Computed values

C4H9NO2S [P-1] by HSE06 -> calculated min. direct gap 5.77 eV, calculated energy gap including spin-orbit interaction 5.63 eV
La-Zn-In compound La2ZnIn [Fm-3m, cubic] by r2SCAN -> bulk modulus B 48 GPa
PuHCl3 [P-1, triclinic] by r²SCAN+rVV10 -> hole effective mass mh* at 4° to the [1−10] axis 23 m₀
Li-In-Sn compound Li6In3Sn [P21/m, monoclinic], (101) slab by r2SCAN -> electron work function 3.36 eV